First-principles data

[r2SCAN] TaCoNiIr in Pmmm: bulk modulus = 268 GPa